A15 tungsten, -2.4% isotropic strain within the (110) plane by rMS-RPBEl => average DOS within approximately ±0.2 eV of the Fermi level 0.315 states/eV per atom
RbCrVI6 (P312) by r²SCAN + spin-orbit coupling => anisotropy constant K 0.31 MJ/m³, MCA energy 0.36 meV per magnetic atom, spin magnetisation 0.19 T